{"compound": "Hf3V8Mo", "space_group": "R3m", "method": "r2SCAN meta-GGA", "convex hull distance ΔE_hull [meV per atom]": 63, "atomisation energy per atom [eV atom⁻¹]": 5.15, "density of states at the Fermi energy [per eV per atom]": 1.45, "bare linear specific-heat coefficient γ_b [mJ/(mol K²)]": 41.0, "mass per unit volume [g cm⁻³]": 9.16, "formation enthalpy with spin-orbit coupling [eV atom⁻¹]": 0.014}
{"compound": "ZnPtF6", "space_group": "R-3, no. 148", "method": "r2SCAN, harmonic", "entropy of lattice vibrations at 298 K at the r2SCAN level [J/(mol K)]": 189.6, "r2SCAN wavenumber of the highest optical mode at Γ excluding the non-analytical term [cm⁻¹]": 619, "max. imag. phonon freq. (r2SCAN, listed as negative, 0 if none) [cm⁻¹]": 0, "lowest zone-centre optical mode frequency calculated with r2SCAN (negative if imaginary) [cm⁻¹]": 143, "average phonon frequency (r2SCAN) [cm⁻¹]": 299, "zero-point energy (ZPE) calculated with r2SCAN [meV per atom]": 55.7}
{"compound": "CuGa2S4", "space_group": "P-3m1", "system": "on the lattice of CrGa2S4", "method": "PBEsol+DMFT", "electronic heat capacity coefficient [mJ/(mol K²)]": 7.105}
{"compound": "LuTlTe2", "space_group": "R-3m, no. 166", "method": "DFT (PBEsol)", "standard entropy at 298.15 K [J/(mol K)]": 205.36}
{"compound": "Ba2Mn2FeCoP4", "space_group": "C222, no. 21", "method": "PBEsol+DMFT", "electronic heat capacity coefficient [mJ/(mol K²)]": 23.14}
{"compound": "TiCr2AlC2", "space_group": "P63/mmc", "system": "+2.25% shear strain between [11-20] and [0001]", "method": "PBEsol+DMFT", "electronic heat capacity coefficient [mJ/(mol K²)]": 17.988}
{"compound": "RhAuBi3", "space_group": "P2_1/c, no. 14", "method": "r2SCAN+rVV10", "convex hull distance ΔE_hull [meV per atom]": 62, "atomisation energy per atom [eV atom⁻¹]": 3.53, "density of states at the Fermi energy [per eV per atom]": 0.50, "bare linear specific-heat coefficient γ_b [mJ/(mol K²)]": 5.85, "mass per unit volume [g cm⁻³]": 12.04, "formation enthalpy with spin-orbit coupling [eV atom⁻¹]": -0.037}
{"compound": "CaTaNb2O8", "space_group": "Cm, no. 8", "method": "PBEsol+DMFT", "electronic heat capacity coefficient [mJ/(mol K²)]": 23.46}